Calculated properties

CaSn (space group P4/mmm); r²SCAN; share of sunlight that a flat surface absorbs 37 %; plasmonic quality −ε1/ε2 at 250 nm 0.39; reflectance at 250 nm 47 %; transmittance of daylight through a film 10 nm thick 51 %
La2AlSi (space group Amm2); phonons alone in PBEsol, at 300 K; mean free path of electrons at 300 K 2.7 nm